Calculated properties

| Crystal | Space group | Case | Method | Result |
|---|---|---|---|---|
| CaMgSbI | - | two-dimensional (2D) nanosheet, parallel-stacked bilayer, I on top of Sb | rVV10 | binding energy per unit area between the two layers 0.237 J/m² |
| NbIrSe4 | Cm | - | r2SCAN+rVV10 | nearest-neighbour bond length d(Nb–Se) 2.45 Å; nearest-neighbour bond length d(Ir–Se) 2.50 Å |
| Li2BeSiS4 | I-4 | temperature: 300 | r²SCAN | κL,c(300 K) from DFT (r2SCAN) + phonon BTE 17.37 W/m·K |
| Ba5SrGa4 | C2/m | - | r²SCAN | net magnetization 0.1 Bohr magnetons per atom |
| TiFeSn | Pnma | - | r2SCAN + SOC | Ti orbital magnetic moment (spin quantization axis along b) -0.010 μB |
| K4ZnP2 | R-3m | - | r2SCAN+rVV10 | ΔE_hull 0.0 meV atom⁻¹; crystal binding energy relative to isolated atoms 2.30 eV atom⁻¹; crystallographic density Dx 2.01 g/cm3 |
| Mn4Fe3Al | Immm | - | r²SCAN | net magnetization 0.0 Bohr magnetons per atom |
| La2Au2Sb | P4/mbm | - | r2SCAN+rVV10 | electric field gradient Vzz at La 4.84 ×10²¹ V/m²; magnitude of CQ(La) 24.1 MHz; highest La NQR frequency 5.15 MHz; electric field gradient Vzz at Sb -27.1 ×10²¹ V/m²; asymmetry parameter η of the Sb EFG tensor 0.00 |